According to r2SCAN, BiIr3S6 (#163) has a density of 7.58 g/cm³, an energy above competing phases of 96 meV/atom and a cohesive energy of 4.56 eV/atom.
According to r²SCAN+rVV10, a neutral Pt-on-Ru antisite in Ru2CoPtAl4 (Cmmm) (32-atom cell, from the pure elements) has a formation energy of -1.13 eV.
According to r2SCAN, copper oxyselenite (Cu2O(SeO3)) (#198) has a highest phonon frequency of 800 cm-1, a highest longitudinal phonon frequency at gamma of 800 cm-1, a mean phonon frequency of 339 cm-1, a Debye temperature of the mean phonon frequency of 651 K, a widest phonon gap of 96 cm-1 and a zero point energy of 63.1 meV/atom.
According to PBEsol, a (001)-oriented surface of LaRhGe (#12) (15.6 Å slab) has a work function of 2.55 eV.
At the r²SCAN+rVV10 level, CsLuSe2 (#166) (absolute temperature 600 K) shows a cubic forces at classical thermal displacements percent of harmonic of 29, a four phonon percent of heat carrying phonons scattering of 19 and a tunnelling percent of conductivity of 6.
According to r²SCAN+rVV10, the rhombohedral ZnPtF6 (01-12)/monoclinic ZrS3 (001) interface has a work of separation of 0.20 J/m², a shortest distance across of 2.80 Å and an interface dipole of 0.32 eV.
According to r²SCAN+rVV10 with HSE06 band edges, trigonal CaIr2P2 (0001)/trigonal Er2O2Se (0001) (remark: 4f levels left out) has a valence offset (film less substrate) of 0.67 eV and a conduction offset (film less substrate) of -1.63 eV.
According to r²SCAN+rVV10, the orthorhombic Mg2SiO4 (100)/tetragonal Ca4As2O (001) interface has a work of separation of 1.47 J/m², a shortest distance across of 2.32 Å and an interface dipole of -1.41 eV.
At the PBEsol level, La3Ni2Ge2 (#71) shows a volume of 22.8 Å³ per atom.
At the r2SCAN level, CrPt6Cu (#123) shows a log moment slope with log volume of 1.10 and a hydrostatic bulk modulus of 239 GPa.
According to PBEsol, ReFe2In (#225) (fixed MnFe2In cell) has a net magnetic moment of 0.49 μB per atom.
At the r²SCAN+rVV10 level, half-Heusler LaPdBi (absolute temperature 300 K) shows a lattice thermal conductivity of 3.1 W/(m K), an isotopically pure lattice thermal conductivity of 3.1 W/(m K), a lattice thermal conductivity in 100 nm grains of 2.3 W/(m K), a lattice thermal diffusivity of 2.1 mm²/s, an isochoric heat capacity of 1.49 MJ/(m³ K) and a heat capacity weighted anharmonic linewidth percent of frequency of 1.2.